Q: What does r2SCAN+rVV10 give for TaIr (#63)?
A: The unit cell volume (8 atoms) is 130.1 Å³.

Task: estimate the DFT-r2SCAN result for Li2CrMoS4 (#10).
Answer: unit cell volume 129.5 Å³ and number of formula units Z 1

Q: What does DFT-r2SCAN give for SrAu5Al2As (#11)?
A: The volume of the unit cell is 1439 Å³ and the number of atoms in the cell is 72.

Q: What does r2SCAN+D3(BJ) give for SO3 (#14)?
A: The unit cell volume (16 atoms) is 202.1 Å³ and the volume per atom is 12.63 Å³.

Task: estimate the r2SCAN+SOC result for V8Ru (#139).
Answer: unit cell volume 237.4 Å³, number of atoms in the cell 18 and volume per atom 13.19 Å³

Q: What does AM05 give for alpha-CdSO4 (#31)?
A: The cell volume is 151.3 Å³ and the number of atoms in the cell is 12.

Task: estimate the rVV10 result for dry ice (CO2) (remark: doubtful: two programs disagree under rVV10).
Answer: volume of the unit cell 167.0 Å³ and number of formula units Z 4

Q: What does vdW-DF3-opt1 give for ScAgSn (#187)?
A: The volume of the conventional unit cell is 60.86 Å³, the number of formula units Z is 1 and the volume per atom is 20.29 Å³.

Task: estimate the PET-MAD-S 1.6 (machine-learned potential) result for rutile MgF2 (#136).
Answer: unit-cell volume (6 atoms) 64.80 Å³

Q: What does rev-vdW-DF2 give for Ag2TiBr6 (C2/m)?
A: The unit cell volume (18 atoms) is 496.6 Å³.

Q: What does DFT-PBEsol give for LaScPt2 (#123)?
A: The conventional cell volume (Z = 1) is 80.19 Å³.

Q: What does DFT-HSE06 give for KSr2Y2Ge2O8(AsO4) (#73)?
A: The cell volume V (Z = 8) is 2285 Å³.

Q: What does SevenNet-0+D3(BJ) (machine-learned potential) give for Hf2ZrO6 (#164)?
A: The unit cell volume is 97.88 Å³, the number of atoms in the cell is 9 and the volume per atom is 10.88 Å³.

Task: estimate the DFT-PBEsol result for Ga3P2As (#156).
Answer: unit-cell volume 125.7 Å³ and number of atoms in the cell 6

Q: What does optPBE-vdW give for Mg2NiCu (Fm-3m)?
A: The unit cell volume is 239.0 Å³ and the number of formula units Z is 4.

Q: What does r2SCAN+D3(BJ) give for MgSn3O4 (#107)?
A: The cell volume (16 atoms) is 269.1 Å³ and the volume per atom is 16.82 Å³.

Task: estimate the DFT-r2SCAN result for ScTi2NiIr2Al3 (#38).
Answer: volume of the conventional unit cell 274.1 Å³ and number of atoms in the cell 18

Task: estimate the optB86b-vdW result for CaYSeS (R3m).
Answer: cell volume (hexagonal axes, 12 atoms) 274.8 Å³

Task: estimate the r2SCAN+U result for V3(PO4)2 (#14).
Answer: unit-cell volume 334.6 Å³, number of formula units Z 2 and volume per atom 12.87 Å³

Q: What does r2SCAN+rVV10 give for wurtzite ZnPo?
A: The volume of the unit cell (Z = 2) is 124.4 Å³ and the volume per atom is 31.09 Å³.

Task: estimate the MACE-MPA-0 (machine-learned potential) result for AlGaB2P4 (#111).
Answer: unit-cell volume (8 atoms) 125.2 Å³

Q: What does DFT-r2SCAN give for HfTaCAs (#164)?
A: The unit cell volume (8 atoms) is 119.2 Å³ and the volume per atom is 14.90 Å³.

Q: What does r2SCAN+rVV10 give for NiScAlS4 (#11)?
A: The conventional cell volume is 285.5 Å³ and the number of formula units Z is 2.

Task: estimate the SG4 result for La4Cs4Se3STe4 (#160).
Answer: unit cell volume (hexagonal axes) 1807 Å³ and number of formula units Z 3

Task: estimate the PET-OMAD-S (machine-learned potential) result for YP (Fm-3m).
Answer: unit cell volume 175.9 Å³, number of formula units Z 4 and volume per atom 21.98 Å³

Q: What does DFT-r2SCAN give for NbC (R-3m)?
A: The unit cell volume (hexagonal axes, Z = 9) is 202.0 Å³.

Task: estimate the DFT-HSE06 result for PbGaO(BO3) (#62).
Answer: cell volume (Z = 4) 349.2 Å³

Q: What does PET-MAD-S 1.6 (machine-learned potential) give for Ti3V2N5 (#71)?
A: The unit cell volume is 183.4 Å³ and the number of formula units Z is 2.

Task: estimate the MACE-MPA-0+D3(BJ) (machine-learned potential) result for IrSeSO8 (#8).
Answer: cell volume (22 atoms) 333.7 Å³

Q: What does DFT-HSE06 give for NbRuBi (#216)?
A: The unit cell volume is 241.9 Å³ and the number of atoms in the cell is 12.

Task: estimate the DFT-r2SCAN result for NaTa2O5 (#65).
Answer: unit cell volume 194.5 Å³, number of atoms in the cell 16 and volume per atom 12.15 Å³

Task: estimate the DFT-r2SCAN result for VNi5Be2 (#123).
Answer: unit cell volume 78.56 Å³ and number of atoms in the cell 8